Computed values

F3LiMn (R-3) | r²SCAN | volume of the unit cell (hexagonal axes, 30 atoms) 328.1 Å³ | volume per atom 10.94 Å³